formula & system & method & metastable ε(+/0) − E$_v$ [eV] & metastable ε(0/-) − E$_v$ [eV] \\
\hline
hafnon (hafnium silicate) & H$_{i}$ defect & r²SCAN & 5.11 & 2.61 \\